DFT results

At the r2SCAN+rVV10 level, the Ba2GeTe2S2(101) surface (P21/m, No. 11) shows a surface energy of 0.42 J/m2.